DFT results

crystal & symmetry & theory & result \\
\hline
HfTiMo2Si8 & Pm & DFT-PBEsol & cell volume V 173.6 Å³; number of formula units Z 1; volume per atom 14.47 Å³ \\
hexagonal Cr3Co3Ge2 & P-6m2, hexagonal & MACE-MPA-0 (machine-learned potential) & cell volume V 92.80 Å³; number of atoms in the cell 8 \\